Computed values

| crystal | space group | case | method | result |
|---|---|---|---|---|
| (NO2)H4F5 | C2 | - | optB86b-vdW | crystal density 1.82 g/cm^3; decomposition energy ΔEd (compound minus competing phases) 35 meV atom⁻¹ |
| Heusler Rh2MnSn | - | - | r2SCAN meta-GGA | shear modulus 69 GPa; Young's modulus 185 GPa |
| Cs3AsO4 | Pnma | - | HSE06 hybrid DFT | calculated lowest direct bandgap 5.28 eV |
| anti-CdI2-type Ta2C | - | - | GGA-PBE | electronic density of states near the Fermi level (within about 0.2 eV) 0.236 states/eV per atom; mean magnitude of the group velocity on the Fermi surface 4.462 10⁵ m/s |
| LaIrGe3 | I4mm | at 2 gigapascals | MACE-MPA-0 (machine-learned potential) | lowest optical-branch frequency at the BZ center (negative for an imaginary mode) 85.85 cm-1 |
| ordered Sn0.25Si0.75 | P3m1 | (0001) plane strained biaxially by -1.6% | GGA-PBEsol | calculated Eg 0.0 eV |
| V4Fe3Ir4Be5 | P-43m | - | r2SCAN meta-GGA | E_form -0.4 eV/atom |
| CuNi2Si | Fm-3m | - | r2SCAN meta-GGA | crystal density 8.071 g/cm^3; average nearest-neighbour interatomic distance 2.408 Å; cell length a 5.561 Å; mean bond length between the Cu site and its 8 nearest neighbours 2.408 Å |
| Nb2Te | P4/nmm | - | r2SCAN, from the optical spectrum | free-carrier plasma energy 2.41 eV |
| ordered YIn0.5Ga0.5O3 | P-6m2 | [11-20]–[0001] shear strain: +3.6% | GGA-PBE | average nearest-neighbour interatomic distance 2.082 Å; minimum distance from O to its nearest neighbors 1.882 Å; distance from oxygen to the furthest atom in its first coordination sphere 2.338 Å |
| CdTe, doped with 10^18.3 cm⁻³ Li, grown at 1000 °C with anion share 0.2 | - | - | r2SCAN | log₁₀ of the valence-band hole concentration in cm⁻³ 18.09; acceptor level EA 0.0498 eV; common logarithm of the solubility per cubic centimeter 21.39; thermodynamic supersaturation -0.716 eV |
| B2 IrAl | Pm-3m | -1.5% biaxial strain in the (001) plane, other dimensions held | r2SCAN meta-GGA | lowest optical-branch frequency at the BZ center (negative for an imaginary mode) 314.5 cm-1; phonon contribution to the basal-plane electrical resistivity at room temperature 3.186 μΩ cm; phonon-limited resistivity along the c axis at room temperature 3.251 μΩ cm; electronic mean free path ℓ at room temperature 129.3 nm |
| Li3Zn2B2O5(BO3) | Amm2 | - | r2SCAN meta-GGA | calculated Eg 4.2 eV |
| Yb3Ga4Al5 | P4/mmm | compare: mixture | PBE against the same mixture | PBE energy relative to the mixture of competing phases 14 meV atom⁻¹ |
| Cd3F2Cl4 | I4/mmm | - | GGA-PBEsol | crystal density 3.557 g/cm^3; average nearest-neighbour interatomic distance 2.330 Å; cell length a 7.557 Å; unit cell dimension c 8.453 Å; mean nearest-neighbour (NN) distance of chlorine for a coordination number of 3 2.619 Å |
| B2 RhAl | Pm-3m | -1.5% strain applied along the [111] axis | r2SCAN meta-GGA | volume 13 Å³/atom |